DFT results

1. beta-gallia (space group C2/m, no. 12), Fe atom occupying a Ga lattice site, site 4i at 0.34 0 0.19: hybrid DFT (HSE06) emission width at 300 K (hole capture at charge -1) 0.67 eV
2. cubic calcium nitride fluoride (Ca2NF) (space group Fd-3m, no. 227), C atom occupying a N lattice site: r²SCAN with HSE06 band edges (remark: further charges may be stable) emission width at 300 K (hole capture at charge -1) 0.53 eV
3. α-AlF3 (space group R-3c), Cl on F's site: hybrid DFT (HSE06) (remark: further charges may be stable) emission width at 300 K (electron capture at charge +1) 0.86 eV
4. YPSe3S (space group P-1), N on Se's site, site 2i at 0.12 0.53 0.77: r²SCAN+rVV10 with HSE06 band edges emission width at 300 K (electron capture at charge 0) 0.40 eV
5. MgHf2O5 (space group Cmcm), N on O's site, site 8f at 0 0.31 0.07: r²SCAN with HSE06 band edges (remark: further charges may be stable) emission width at 300 K (electron capture at charge 0) 0.72 eV
6. Dy2O3 (space group Ia-3), B on Dy's site, site 8a at 0 0 0: DD-RSH-CAM emission width at 300 K (electron capture at charge +1) 0.72 eV
7. orthorhombic magnesium ditantalate (MgTa2O6) (space group Pbcn, no. 60), H interstitial defect: r²SCAN with HSE06 band edges emission width at 300 K (hole capture at charge 0) 0.70 eV
8. spinel germanium(IV) nitride, Cr atom occupying a Ge lattice site, site 8a at 0.12 0.12 0.12: r²SCAN with HSE06 band edges (remark: further charges may be stable) emission width at 300 K (electron capture at charge +2) 0.53 eV
9. β-distrontium silicate (space group P2_1/c, no. 14), vacant Sr site, site 4e at 0.31 0.16 0.08: r²SCAN with HSE06 band edges (remark: further charges may be stable) emission width at 300 K (electron capture at charge -1) 0.81 eV
10. BeZnSi2P4 (space group I-4), Ni on Zn's site: r²SCAN with HSE06 band edges emission width at 300 K (hole capture at charge -1) 0.21 eV
11. ZrW2O8 (space group P213), O vacancy, site 4a at 0.48 0.48 0.48: r²SCAN with HSE06 band edges (remark: further charges may be stable) emission width at 300 K (hole capture at charge +1) 0.82 eV
12. monoclinic Ca4SiN4 (space group P2_1/c, no. 14), vacant Ca site, site 4e at 0.35 0.65 0.23: r²SCAN with HSE06 band edges emission width at 300 K (electron capture at charge -1) 0.54 eV